DFT (r2SCAN) gives GdYO2Te in I4mm a distance to the next valence band of its spin of 0.04 eV.
r2SCAN+rVV10 gives Tl2Ac2US6 in C2/m a distance to the next valence band of its spin of 0.00 eV.
r2SCAN+U predicts that DyFeO3 in Pnma has a distance to the next valence band of its spin of 0.00 eV.
r2SCAN+rVV10 gives Rb2YNpTe4 in P2/m a distance to the next valence band of its spin of 0.00 eV.
DFT (r2SCAN) gives Rb2U3PuO12 in R-3m a distance to the next valence band of its spin of 0.22 eV and a distance to the valence top of the other spin of 1.16 eV.
r2SCAN+U gives PbMn3(PO4)3 in Imma a distance to the next valence band of its spin of 0.00 eV.
r2SCAN+U gives RbFeP2O7 in P21/c a distance to the next valence band of its spin of 0.06 eV.
r2SCAN+U predicts that LiCoFeO4 in Imma has a distance to the next valence band of its spin of 0.00 eV.
DFT (r2SCAN) predicts that LiMg2HgF8 in Cmmm has a distance to the next valence band of its spin of 0.19 eV.
r2SCAN+rVV10 gives Rb2Mn3Se4 in Ibam a distance to the next valence band of its spin of 0.02 eV.
DFT (r2SCAN) gives Cr4GeS8 in F-43m a distance to the next valence band of its spin of 0.00 eV.
r2SCAN+rVV10 gives MnZrSe3 in P21/m a distance to the next valence band of its spin of 0.03 eV.
DFT (r2SCAN) gives Ba3MgRu2O9 in P-3m1 a distance to the next valence band of its spin of 0.03 eV.
r2SCAN+U gives NiGeO3 in Pmma a distance to the next valence band of its spin of 0.01 eV.
r2SCAN+U gives LiFeSiO4 in Pc a distance to the next valence band of its spin of 0.00 eV.
r2SCAN+U gives YFeTeO6 in P-31c a distance to the next valence band of its spin of 0.00 eV.
r2SCAN+U gives CrTiV2O6 in R3 a distance to the next valence band of its spin of 0.00 eV.
r2SCAN+U gives CsFe(SeO3)(SeO4) in R32 a distance to the next valence band of its spin of 0.00 eV.
r2SCAN+U predicts that NdVO3 in P-1 has a distance to the next valence band of its spin of 0.00 eV.
r2SCAN+rVV10 gives CsCeP2S6 in P21/c a distance to the next valence band of its spin of 0.00 eV and a distance to the valence top of the other spin of 0.01 eV.
r2SCAN+U predicts that Li2AgUBr8 in P-1 has a distance to the next valence band of its spin of 0.01 eV.
r2SCAN+U gives ZnCoGeO4 in Cmcm a distance to the next valence band of its spin of 0.18 eV.
r2SCAN+U gives NaCeCu2F8 in I422 a distance to the next valence band of its spin of 1.96 eV.
r2SCAN+rVV10 predicts that Na2BiPuSe4 in P2/m has a distance to the next valence band of its spin of 0.09 eV.
DFT (r2SCAN) gives EuLuCuS3 in Cmcm a distance to the next valence band of its spin of 0.00 eV and a distance to the valence top of the other spin of 1.31 eV.
DFT (r2SCAN) gives Sr3Fe3N5 in P-1 a distance to the next valence band of its spin of 0.18 eV.
r2SCAN+U predicts that Mn2V2O7 in P21/c has a distance to the next valence band of its spin of 0.00 eV.
DFT (r2SCAN) gives BaSr2F8 in Cm a distance to the next valence band of its spin of 0.00 eV and a distance to the valence top of the other spin of 0.04 eV.
r2SCAN+U gives Ba2Mn3(SeO3)6 in P21/c a distance to the next valence band of its spin of 0.00 eV.
r2SCAN+rVV10 gives Ni2(m-dobdc) (C8H2Ni2O6) a distance to the next valence band of its spin of 0.00 eV.
DFT (r2SCAN) gives Gd2MnN3 in Immm a distance to the next valence band of its spin of 0.13 eV.
r2SCAN+rVV10 predicts that Li3ScPu2Te6 in C2/m has a distance to the next valence band of its spin of 0.22 eV.